DFT results

Compound  Space group  System  Theory  Harmonic heat capacity at 298 K by r2SCAN [J/(mol K)]  measured
Ru$_3$OsGa$_4$Al$_4$  P4mm, #99  -  r2SCAN, harmonic, at constant volume  269  -
Hg$_2$CdS$_3$  Cc, #9  -  r2SCAN+rVV10, harmonic, at constant volume  139.8  -
Rb$_6$Ba$_2$Pd  P$\bar{3}$m1, #164  -  r2SCAN+rVV10, harmonic, at constant volume  223.2  -
Ti$_3$GaC$_2$ MAX phase  -  element: Ga  r2SCAN, harmonic, at constant volume  112.8  -
LuY(BO3)2  R-3  -  r2SCAN, harmonic, at constant volume  162  -
PaFe$_2$  Fd$\bar{3}$m, #227  -  r2SCAN, harmonic, at constant volume  71.1  -
Ca$_2$Pd$_4$As$_3$  I$\bar{4}$m2, #119  -  r2SCAN, harmonic, at constant volume  214.2  -
Li$_2$Cd$_3$O$_4$  R$\bar{3}$m, #166  -  r2SCAN, harmonic, at constant volume  186.3  -
Cd$_{11}$Zn$_4$AlPTe$_{15}$  Cm, #8  element: P  r2SCAN, harmonic, at constant volume  771  -
rutile hafnium(IV) oxide (HfO2)  -  -  r2SCAN, harmonic, at constant volume  57.6  HfO2 (phase not stated): heat capacity = 60.25 J/(mol K) (298.15 K)
ZrSn$_2$O$_6$  Cmmm, #65  -  r2SCAN, harmonic, at constant volume  168.3  -
CrTiN$_2$  I4$_1$/amd, #141  -  r2SCAN, harmonic, at constant volume  73.6  -
CuZnS$_2$  R3m, #160  -  r2SCAN, harmonic, at constant volume  90.4  -
Ti2Ag5B2  P-3m1  element: Ag  r2SCAN, harmonic, at constant volume  187.2  -
defect chalcopyrite cadmium indium telluride (CdIn2Te4)  -  -  r2SCAN+rVV10, harmonic, at constant volume  170.1  -
CdSnS  P2$_1$/m, #11  -  r2SCAN+rVV10, harmonic, at constant volume  72.3  -
tetragonal barium dioxide (BaO2)  I4/mmm, #139  -  r2SCAN, harmonic, at constant volume  64.5  heat capacity = 66.9 J/(mol K) (298 K)
Y$_6$UO$_{12}$  R$\bar{3}$, #148  -  r2SCAN, harmonic, at constant volume  380  -
HfZn  Pm$\bar{3}$m, #221  -  r2SCAN, harmonic, at constant volume  48.0  -
Si2Te  Cmcm  -  r2SCAN+D4, harmonic, at constant volume  64.2  -
Gd$_2$CoIrB$_4$  P2$_1$/m, #11  -  r2SCAN+rVV10, harmonic, at constant volume  150.4  -
Ba3Bi4O12  Im-3m  -  r2SCAN, harmonic, at constant volume  414  -
α-niobium(IV) oxide (NbO2)  I4$_1$/a, #88  -  r2SCAN, harmonic, at constant volume  57.3  heat capacity = 57.5 J/(mol K) (298 K)
TiPt$_5$Si  P4/mmm, #123  -  r2SCAN, harmonic, at constant volume  163.8  -
MgHg$_2$  I4/mmm, #139  -  r2SCAN, harmonic, at constant volume  73.2  -
cotunnite-type strontium dihydride (SrH2)  Pnma, #62  -  r2SCAN+rVV10, harmonic, at constant volume  40.8  heat capacity = 9.61 cal/(mol K) (298.15 K)
ZrNbSi  I4/mmm, #139  -  r2SCAN, harmonic, at constant volume  67.2  -
ScTe3  Cmcm  -  r2SCAN+rVV10, harmonic, at constant volume  97.2  -
Li$_2$Cd$_2$O$_3$  R$\bar{3}$m, #166  -  r2SCAN, harmonic, at constant volume  141.4  -
Ba$_2$Hf$_6$N$_9$  P$\bar{3}$1m, #162  -  r2SCAN, harmonic, at constant volume  335  -
LaInO  P4/nmm, #129  -  r2SCAN, harmonic, at constant volume  68.7  -
YAl$_2$Si$_2$  P$\bar{3}$m1, #164  -  r2SCAN, harmonic, at constant volume  109.5  -